First-principles data

According to hybrid DFT (HSE06), BaSiOSe2 in P212121, #19 has a volume per atom of 25.8 Å^3/atom.